DFT results

PET-OMat-S (machine-learned potential) gives TiNi₃Zn₂ (space group P3̄m1) a C11 of 249.3 GPa, a C12 of 123.2 GPa, a C13 of 89.42 GPa, a C33 of 286.3 GPa and a C44 of 28.85 GPa.